r2SCAN, of the electrons alone, at long wavelengths gives GeAs<sub>2</sub>Te<sub>4</sub> (space group R-3m, no. 166) a birefringence of 1.893 and a real part of the refractive index of 8.140.
r2SCAN, of the electrons alone, at long wavelengths predicts that NaSrB<sub>5</sub>O<sub>9</sub> (space group P1, no. 1) has a birefringence of 0.074 and a real part of the refractive index of 1.515.
r2SCAN, of the electrons alone, at long wavelengths gives FLiBe (Li<sub>2</sub>BeF<sub>4</sub>) (space group Fddd, no. 70) a birefringence of 0.005 and a real part of the refractive index of 1.380. Measurements on Li2BeF4 (rhombohedral, R-3) find a size of the birefringence of 0.006 and a refractive index of 1.3.
r2SCAN, of the electrons alone, at long wavelengths predicts that alpha-zirconium nitride chloride (space group Pmmn, no. 59) has a birefringence of 0.536 and a real part of the refractive index of 2.237.
r2SCAN, of the electrons alone, at long wavelengths predicts that ordered AgTe<sub>0.5</sub>S<sub>1.5</sub> (space group Cc, no. 9) has a birefringence of 0.206 and a real part of the refractive index of 2.992.
r2SCAN, of the electrons alone predicts that BeThN2 (space group Cmc21) has a birefringence of 0.188 and a real part of the refractive index of 2.584.
r2SCAN, of the electrons alone, at long wavelengths predicts that ZrV<sub>2</sub>O<sub>6</sub>F<sub>2</sub> (space group C2/m, no. 12) has a birefringence of 0.331 and a real part of the refractive index of 1.954.
r2SCAN, of the electrons alone gives NaHgBS<sub>3</sub> (space group P-6c2, no. 188) a birefringence of 0.721 and a real part of the refractive index of 2.231.
r2SCAN, of the electrons alone gives Ra<sub>2</sub>LaI<sub>2</sub>Br<sub>5</sub> (space group P2<sub>1</sub>/m, no. 11) a birefringence of 0.084 and a real part of the refractive index of 1.974.
r2SCAN, of the electrons alone, at long wavelengths predicts that NaSbTe<sub>2</sub> (space group R-3m, no. 166) has a birefringence of 1.357 and a real part of the refractive index of 3.770.
r2SCAN, of the electrons alone, at long wavelengths predicts that bismuth tellurochloride (BiTeCl) (space group P6<sub>3</sub>mc, no. 186) has a birefringence of 0.811 and a real part of the refractive index of 2.882.
HSE06, of the electrons alone, at long wavelengths predicts that ThTi2O6 (space group C2/m) has a birefringence of 0.094 and a real part of the refractive index of 2.146.
r2SCAN, of the electrons alone, at long wavelengths gives K4BeP2 (space group R-3m) a birefringence of 0.199 and a real part of the refractive index of 1.994.
r2SCAN, of the electrons alone, at long wavelengths gives NaAlGeO<sub>4</sub> (space group P6<sub>3</sub>, no. 173) a birefringence of 0.001 and a real part of the refractive index of 1.614.
r2SCAN, of the electrons alone, at long wavelengths predicts that chalcopyrite AgGaS2 (space group I-42d) has a birefringence of 0.067 and a real part of the refractive index of 2.500. When it is measured, the size of the birefringence is 0.053 (single crystal, negative (ne < no)) and the refractive index is 2.32 (chalcopyrite).
r2SCAN, of the electrons alone, at long wavelengths gives Zr(SCN)<sub>2</sub>S (space group P1, no. 1) a birefringence of 0.931 and a real part of the refractive index of 2.342.
HSE06, of the electrons alone, at long wavelengths predicts that Ba<sub>2</sub>B<sub>3</sub>S<sub>6</sub>F (space group P-6c2, no. 188) has a birefringence of 0.334 and a real part of the refractive index of 1.810.
r2SCAN, of the electrons alone gives TlICl<sub>2</sub> (space group R-3m, no. 166) a birefringence of 0.503 and a real part of the refractive index of 2.158.
r2SCAN, of the electrons alone, at long wavelengths predicts that HgZn<sub>2</sub>S<sub>3</sub> (space group Cc, no. 9) has a birefringence of 0.034 and a real part of the refractive index of 2.527.
r2SCAN, of the electrons alone, at long wavelengths gives PdGa2Se4 (space group I4/m) a birefringence of 0.194 and a real part of the refractive index of 2.963.
r2SCAN, of the electrons alone gives CsCl-type TlBr (space group Pm-3m) a birefringence of 0.000 and a real part of the refractive index of 2.381. As measured, it has a refractive index of 2.384 (CsCl type, at 650 nm).
r2SCAN, of the electrons alone, at long wavelengths gives wurtzite GaN (space group P63mc) a birefringence of 0.035 and a real part of the refractive index of 2.323. Measurements on GaN (P63mc) find a refractive index of 2.4 (wurtzite, at 555 nm, 300 K).
r2SCAN, of the electrons alone, at long wavelengths predicts that CsPd<sub>2</sub>Se<sub>3</sub> (space group R-3m, no. 166) has a birefringence of 1.403 and a real part of the refractive index of 3.165.
r2SCAN, of the electrons alone predicts that tetragonal cesium lead bromide has a birefringence of 0.072 and a real part of the refractive index of 2.029.